Task: estimate the r2SCAN result for Mg₃Pd₄Ga₇ [No. 12].
Answer: (ρλ)_max (worst transport axis) 22.5 ×10⁻¹⁶ Ω m²